First-principles data

At the r2SCAN level, SrRh2Cu4 [I4/mmm] shows a reflectance at 450 nm of 53 %, a reflectance at 550 nm of 55 %, a reflectance at 633 nm of 57 % and a reflectance at 650 nm of 58 %.

At the r2SCAN+U level, CoNiLa2O6 [R-3] shows an effective density of states for holes at room temperature of 6.4e+19 per cm³, an energy separation to the next valence band of the same spin of 0.03 eV and a depth of the opposite-spin valence-band top below the VBM of 0.58 eV.

At the r2SCAN+rVV10 level, InOCl [Pmmn] shows an average In Bader charge of 1.90 e, an average O Bader charge of -1.30 e and an average Cl Bader charge of -0.60 e.

At the HSEsol level, wurtzite CdSe [P63mc] (-1% biaxial strain in the (10-10) plane) shows a softest optical mode frequency at q = 0 (negative if unstable) of 34.30 cm⁻¹.

According to r2SCAN, KRbF6 [C2/m] has a number of 4p electrons per rubidium atom in filled states of 6.0, a normalized first moment of the occupied Rb 4p projected density of states about the VBM of -7.26 eV, a number of 3p electrons per potassium atom in filled states of 6.0, a normalized first moment of the occupied K 3p projected density of states about the VBM of -9.90 eV, a number of 2p electrons per fluorine atom in filled states of 5.3 and a normalized first moment of the occupied F 2p projected density of states about the VBM of -2.09 eV.

According to r2SCAN+rVV10 and r2SCAN, GaPSe2S2 [P1] (remark: signs depend on the cell's orientation) has a piezo constant e11 of -0.07 C/m², a piezo constant e12 of -0.04 C/m², a piezo constant e13 of -0.01 C/m², a piezo constant e14 of -0.04 C/m², a piezo constant e15 of 0.03 C/m² and a piezo constant e16 of -0.01 C/m².

At the SevenNet-0+D3(BJ) (machine-learned potential) level, RhSeI [P2_1/m] (remark: doubtful: it relaxed to a cell whose proportions differ from the given one's by over 8%) shows an atomic volume of 24 Å3/atom.

At the HSE06 + SOC level, electrons in AlGaO3 [R32] shows a peak τ-scaled power factor σS²/τ at room temperature of 2.4 ×10¹⁰ W/(m K² s), a peak τ-scaled power factor σS²/τ at 600 K of 6.7 ×10¹⁰ W/(m K² s) and a peak τ-scaled power factor σS²/τ at 900 K of 12 ×10¹⁰ W/(m K² s).

At the r2SCAN+rVV10 shifted to the HSE06 gap level, Pb2CdO2At2 [C2/m] shows a refractive index at 589 nm at 43° to the c axis of 2.63, a refractive index at 589 nm for light polarized along b of 2.77 and a principal refractive index at 589 nm (11° from a) of 2.90.

According to r2SCAN+rVV10, OsCs2I2Cl4 [I4/mmm] has a Vzz at the Cs nucleus of 3.50 ×10²¹ V/m², an absolute value of the nuclear quadrupole coupling constant of cesium of 0.290 MHz, a position of the highest-frequency peak in the cesium NQR spectrum of 0.058 MHz and a Vzz at the I nucleus of 58.1 ×10²¹ V/m².

At the r2SCAN level, MoIr2Si3 [Pmc21] shows a number of 4d electrons per molybdenum atom in filled states of 5.6, a barycentre of the filled part of the Mo 4d band referenced to the Fermi energy of -2.40 eV, a number of 5d electrons per iridium atom in filled states of 8.1, a barycentre of the filled part of the Ir 5d band referenced to the Fermi energy of -3.22 eV, a number of 3p electrons per silicon atom in filled states of 2.6 and a barycentre of the filled part of the Si 3p band referenced to the Fermi energy of -4.05 eV.

According to r2SCAN+rVV10, CsAgGa2Br8 [P-3] has a distance to the convex hull of 0.0 meV per atom, an atomisation energy per atom of 2.93 eV atom⁻¹ and a crystal density of 4.48 g/cc.

At the r2SCAN + SOC level, ZnSnP2 [P-4m2] (remark: The undoped crystal's own electrons and holes change the coefficient by 10 μV/K or more up to 10¹⁸ per cm³ at 900 K, and the second set's often at heavier doping and lower temperature too. Those values hang on the gap, and on giving electrons and holes the same relaxation time. r2SCAN usually makes a gap too narrow. HSE06 gives these bands a gap of 1.27 eV) shows a σaa/τ at zero doping and T = 600 K of 0.0018 ×10¹⁸ per Ω m s, a σaa/τ at zero doping and T = 900 K of 0.054 ×10¹⁸ per Ω m s, a σc/τ (undoped, 600 K) of 0.0015 ×10¹⁸ per Ω m s and a σc/τ (undoped, 900 K) of 0.045 ×10¹⁸ per Ω m s.

At the rev-vdW-DF2 level, cobalt monoboride [Pnma] (+0.8% biaxial strain parallel to (001)) shows a density of states within about 0.2 eV of the Fermi energy of 0.236 states/eV per atom, an energy relative to the unstrained structure of 1.482 meV per atom and a mean in-plane stress (negative in compression) of 3.858 GPa.

At the r2SCAN+rVV10 level, TiGe2(111) on Sc2Te3(001) (remark: this method failed a lab check: work of separation) shows an interfacial work of separation of 0.72 J/m^2.

According to r2SCAN+rVV10, Ba2LuInSe5 [Cmc21] (at 600 K) has a median group speed of heat-carrying modes in the direction of poorest heat conduction of 1.3 km s⁻¹ and a τ_median of heat carriers along the axis of smallest κ of 11 ps.